First-principles data

[r2SCAN] GdNbPt₆ in Fm-3m (remark: the magnetic order is undecided): total magnetic moment = 6.99 μB per formula unit
[r2SCAN+rVV10] Hg2CdZnSe4 in I-4: total magnetic moment = 0.00 μB per formula unit
[r2SCAN] ZrCu in Cm: total magnetic moment = 0.09 μB per formula unit
[r2SCAN] Y3CoIn3Sn2 in P-62m: total magnetic moment = 0.00 μB per formula unit